{"compound": "Hf₂BaS₄", "space_group": "P2/m", "method": "DFT (r2SCAN)", "lowest principal plasma energy [eV]": 1.45, "solar absorptance of a flat surface [%]": 60, "LSPR quality factor −ε′/ε″ (λ = 633 nm)": 0.00, "power reflection coefficient at 633 nm [%]": 19, "luminous transmittance in daylight (10 nm film) [%]": 78, "variation of reflectance R with polarisation at 633 nm [points]": 17}
{"compound": "AlBaGeH", "space_group": "P3m1", "system": "-0.8% uniaxial strain parallel to [0001]", "method": "PBE0@PBE", "remark": "doubtful: the step to a band edge, which was taken from another method's bands, may not hold here", "calculated band gap [eV]": 1.63}
{"compound": "Ba₃Ga₃Ge₂TaO₁₄", "space_group": "P321", "method": "DFT (r2SCAN)", "magnetic moment per atom [μ_B/atom]": 0.00}
{"compound": "Ti₃Ba₈SiS₁₆", "space_group": "Cm", "method": "DFT (r2SCAN)", "magnetic moment per atom [μ_B/atom]": 0.00}
{"compound": "YLuTa2O8", "space_group": "P2", "system": "neutral Lu interstitial, 24-atom cell", "method": "DFT (PBE)", "max. displacement of host atoms [Å]": 0.495}
{"compound": "ordered W₀.₂₅Mo₀.₇₅", "space_group": "P4/mmm", "method": "DFT (PBEsol)", "remark": "without LO-TO splitting", "ω_max(Γ) [cm^-1]": 252}
{"compound": "double perovskite BiKCs₂F₆", "method": "hybrid DFT (HSE06)", "electronic part of the relative permittivity (εel)": 2.20, "minimum optical vibrational frequency [cm^-1]": -62, "highest phonon frequency [cm^-1]": 459}
{"compound": "NiPdSi₄", "space_group": "P4/mmm", "method": "MACE-MPA-0 (machine-learned potential)", "remark": "without LO-TO splitting", "ω_max(Γ) [cm^-1]": 304}
{"compound": "W₂Ba₃O₉", "space_group": "R3̄m", "method": "DFT (r2SCAN)", "formation energy from the elements [eV atom⁻¹]": -2.92}
{"compound": "rock-salt CaO", "space_group": "Fm-3m", "method": "GW (G0W0 from PBE)", "calculated min. direct gap [eV]": 6.364, "measured": "smallest direct gap = 6.88 eV (NaCl type, single crystal, 2 K, direct gap at X point)"}
{"compound": "double perovskite Ba2YSbO6", "space_group": "Fm-3m", "method": "hybrid DFT (HSE06)", "calculated smallest valence-to-conduction band separation at the same k-point [eV]": 5.73}
{"compound": "ordered In₀.₂Ga₀.₆Al₀.₂P", "space_group": "R3m", "system": "(112̄0) facet, 5.9 Å slab", "method": "PET-OMAD-S (machine-learned potential)", "surface formation energy [J/m2]": 0.87}
{"compound": "Ga₂In₂PAs₃-on-Ga₂AsSb stack (Ga₂AsSb strain −1%, anion-first sequence)", "method": "VASP (LAK)", "remark": "positive if it keeps its carrier in the second material", "valence-band offset ΔEv [eV]": 0.505, "ΔEc [eV]": -0.0126}
{"compound": "Zr6MoBi2", "space_group": "P-62m", "method": "DFT (PBEsol)", "density [g cm⁻³]": 8.86, "total density of states (TDOS) at EF [per eV per atom]": 0.61}
{"compound": "NdBiO4", "space_group": "C2/c", "method": "DFT (r2SCAN)", "remark": "4f moments left out", "magnetic moment per atom [μ_B/atom]": 0.00}
{"compound": "D022 NbPd3", "space_group": "I4/mmm", "method": "DFT (PBEsol)", "(ρλ)_ab [10⁻¹⁶ Ω m²]": 11.58, "ρ0 × λ (∥ c) [10⁻¹⁶ Ω m²]": 17.89}
{"compound": "Al₃NPAs", "space_group": "P3m1", "system": "(112̄0) facet, 7.3 Å slab", "method": "HSEsol", "calculated min. direct gap [eV]": 2.052}
{"compound": "MoZn₂O₄Br₂", "space_group": "C2", "method": "hybrid DFT (HSE06)", "calculated band gap [eV]": 4.97}
{"compound": "ThCr2Si2-type Zn₂BaAs₂", "method": "DFT (r2SCAN)", "formation energy from the elements [eV atom⁻¹]": -0.81}
{"compound": "RbCaF3", "space_group": "Pm-3m", "method": "r2SCAN+rVV10", "magnetic moment per atom [μ_B/atom]": 0.00}
{"compound": "KCaMoF5", "space_group": "Pmmm", "method": "hybrid DFT (HSE06)", "maximum local magnetic moment [Bohr magnetons]": 2.01, "saturation magnetisation μ_0M_s [T]": 0.00, "energy gain of the FM state over the most stable alternative spin configuration [meV per magnetic atom]": -88}
{"compound": "Bi₂CoLa₆", "space_group": "P2₁/c", "method": "DFT (r2SCAN)", "density [g cm⁻³]": 7.08, "cohesive energy per atom [eV atom⁻¹]": 4.25, "total density of states (TDOS) at EF [per eV per atom]": 0.54}
{"compound": "Hg3Re2O8", "space_group": "P-1", "method": "r2SCAN+rVV10", "signed distance to the hull of all other phases (positive above) [meV per atom]": 23, "cohesive energy per atom [eV atom⁻¹]": 4.45}
{"compound": "Ga₃Nb₃Ti₂", "space_group": "I4/m", "method": "DFT (r2SCAN)", "density [g cm⁻³]": 7.32, "signed distance to the hull of all other phases (positive above) [meV per atom]": 28, "cohesive energy per atom [eV atom⁻¹]": 5.08, "total density of states (TDOS) at EF [per eV per atom]": 0.69}
{"compound": "Ge₂SiC", "space_group": "P4̄m2", "system": "under biaxial strain of +1.5% in the (001) plane", "method": "DFT (r2SCAN)", "a-axis length [Å]": 3.623, "c-axis length [Å]": 5.099, "density [g cm⁻³]": 4.598, "average nearest-neighbour interatomic distance [Å]": 2.166, "shortest Ge nearest-neighbour distance [Å]": 2.111, "distance from Ge to its farthest first-shell neighbor [Å]": 2.330}
{"compound": "Tl3VSe4", "space_group": "I-43m", "method": "DFT (LDA)", "calculated band gap [eV]": 1.52}
{"compound": "ZrGeSb", "space_group": "Pnma", "method": "DFT (r2SCAN)", "density [g cm⁻³]": 7.39, "signed distance to the hull of all other phases (positive above) [meV per atom]": 37, "cohesive energy per atom [eV atom⁻¹]": 4.65, "total density of states (TDOS) at EF [per eV per atom]": 0.42}
{"compound": "AcBC₂N₂", "space_group": "R3̄m", "method": "PBEsol, harmonic", "PBEsol frequency of the lowest zone-center optical mode (imaginary given as negative) [cm^-1]": 103, "PBEsol wavenumber of the highest mode at q = 0 with no LO-TO correction [cm^-1]": 1889, "lowest phonon frequency at cell-doubling q-points (PBEsol, negative if imaginary) [cm^-1]": -91, "most negative phonon frequency (PBEsol, 0 if no imaginary modes) [cm^-1]": -91, "highest phonon frequency calculated with PBEsol [cm^-1]": 1964}
{"compound": "GaB₂N₂P", "space_group": "I4̄m2", "method": "PBEsol on HSE06 bands with spin–orbit coupling", "orientation-averaged electron mobility at room temperature [cm² V⁻¹ s⁻¹]": 237.6, "μe in the basal plane at room temperature [cm² V⁻¹ s⁻¹]": 343.1, "electron mobility along the c axis at room temperature [cm² V⁻¹ s⁻¹]": 26.60, "average electron mobility in the strained plane at room temperature [cm² V⁻¹ s⁻¹]": 343.1, "electron mobility μe normal to the strain plane at room temperature [cm² V⁻¹ s⁻¹]": 26.60, "directionally averaged hole mobility at room temperature [cm² V⁻¹ s⁻¹]": 223.6}
{"compound": "ScGe₂SbTe₅", "space_group": "P3m1", "method": "rVV10", "orientationally averaged effective hole mass (harmonic average) [m_0]": 0.157, "shear modulus (VRH average) [GPa]": 21.71, "Hill-averaged Young's modulus [GPa]": 55.47, "elastic stiffness coefficient c11 [GPa]": 77.31, "elastic stiffness coefficient c12 [GPa]": 22.44}
{"compound": "SrBr₂", "space_group": "Pnnm", "method": "r2SCAN+rVV10", "density [g cm⁻³]": 3.70, "cohesive energy per atom [eV atom⁻¹]": 4.01, "measured": "SrBr2 (P4/n): density = 4.22 g/cm³ (288 to 298 K), cohesive energy = 264.7 kcal/mol"}
{"compound": "Sc₂SeTe₂", "system": "nanosheet, 2L, parallel orientation, Te eclipsing Te", "method": "HSE03", "calculated min. direct gap [eV]": 1.657}